Computed values

europium iridium boride EuIr2B2 (#70) | r²SCAN | mean Bader basin volume (Eu): 17.9 Å³ | mean Bader basin volume (Ir): 19.9 Å³ | mean Bader basin volume (B): 8.6 Å³
gold germanide Au3Ge (#25) | r²SCAN | plasma frequency: 6.82 eV | rms Fermi velocity: 9.34 ×10⁵ m/s | resistivity times mean free path: 10.8 ×10⁻¹⁶ Ω m² | lowest plasma frequency: 6.55 eV | highest plasma frequency: 6.98 eV | resistivity times mean free path along best axis: 10.2 ×10⁻¹⁶ Ω m²
NaTlCaCl6 (P-31c) | r2SCAN+rVV10 | formation energy: -1.82 eV per atom
Zr-Rh-Ir-Sn compound ZrRhIrSn (#119) | r²SCAN | reflectance (450 nm): 56 % | reflectance (550 nm): 53 % | reflectance (633 nm): 53 % | reflectance (650 nm): 54 %
Ni-Au-Cu-Sn compound NiAu2CuSn2 (#71), +1.5% uniaxial strain parallel to [001] | WC | theoretical band gap: 0.00 eV
TaPtZn2 (P4mm), (110) surface, 4.0 Å film | PBEsol | work function: 4.49 eV
scandium gallium nitride ScGa7N8 (#8), substitutional vanadium impurity at the Sc site | HSE06 (remark: further charges may be stable) | zero phonon line (hole capture at charge 0): 2.05 eV | relaxation energy (hole capture at charge 0): 0.69 eV | mean phonon energy (hole capture at charge 0): 81 meV | lower bound on the Huang Rhys factor (hole capture at charge 0): 8.5 | classical barrier to nonradiative capture (hole capture at charge 0): 0.68 eV | emission peak if radiative (hole capture at charge 0): 1.37 eV
Ca2SrBaSb2O (#107) | r2SCAN+rVV10 and r2SCAN | electron Frohlich coupling: 0.828 | electron polaron binding: 22 meV | electron polaron mass: 0.24 m_e | hole Frohlich coupling: 1.08 | hole polaron binding: 29 meV